Computed values

[DFT-r2SCAN] La3Au4In7 (space group C2/m): elastic shear modulus = 35.1 GPa, elastic modulus (E) = 91.6 GPa, Poisson ratio = 0.30, density = 9.78 g/cm³, bulk modulus (K) = 77.7 GPa, A^U = 0.31
[DFT-r2SCAN] YRh4In3 (space group R-3m): elastic shear modulus = 54.7 GPa, elastic modulus (E) = 147 GPa, Poisson ratio = 0.34, density = 10.2 g/cm³, bulk modulus (K) = 154 GPa, A^U = 0.84